DFT results

Compound, Symmetry, Case, Theory, Remark, Result
In3P2As, #156, "germanium substitutional on phosphorus (site 1 of 2), 25% Ge", r2SCANh, "doubtful: a missing or small moment may come from starting with too little spin, or none", net spin moment of the cell 0.000 μB; largest spin moment on one atom 0.000 μB
boron nitride (BN), #187, "silicon substitutional on nitrogen (site 2 of 2), 1 in 18", PBEsol, -, net spin moment of the cell 1 μB; largest spin moment on one atom 0.238 μB
dolomite (CaMgC2O6), -, "neutral vacant magnesium site, 40-atom cell", LDA, -, net spin moment of the cell 2 μB; largest spin moment on one atom 0.150 μB
Cd4ZnS3Se2, Cm, "As substituting for S (site 1 of 3), 1 in 9", PBEsol, "doubtful: the moment doesn't fit the electron count, so bands are partly filled on this k-mesh", net spin moment of the cell 0.536 μB; largest spin moment on one atom 0.089 μB
β-YDS, -, "neutral vacant silicon site, 33-atom cell", revPBE, -, net spin moment of the cell 4 μB; largest spin moment on one atom 0.997 μB
rocksalt barium telluride, -, "bismuth substitutional on tellurium, 1 in 16", PBEsol, -, net spin moment of the cell 1 μB; largest spin moment on one atom 0.388 μB
InGaO3, Cm, "N substituting for O (next to 1 Ga and 3 In), 8.33% N", PBE, -, net spin moment of the cell 1 μB; largest spin moment on one atom 0.331 μB
BiSb3S3Te3, -, "tin substitutional on antimony (site 2 of 3) in a sheet, 1 in 6", PBEsol, doubtful, net spin moment of the cell 0.318 μB; largest spin moment on one atom 0.042 μB
zirconium orthosilicate (ZrSiO4), #141, "neutral vacant zirconium site, 36-atom cell", PBEsol, doubtful, net spin moment of the cell 4 μB; largest spin moment on one atom 0.460 μB
CaIrO3, Cmcm, "Ta substituting for Ir, 1 in 6", PBEsol, doubtful, net spin moment of the cell 1.724 μB
K2TaSbO6, #225, "nitrogen substitutional on oxygen, 1 in 24", optB88-vdW, -, net spin moment of the cell 1 μB; largest spin moment on one atom 0.451 μB
Te2GeO6, #14, "fluorine substitutional on oxygen (site 1 of 3), 4.17% F", PBE+D3, -, net spin moment of the cell 1 μB; largest spin moment on one atom 0.830 μB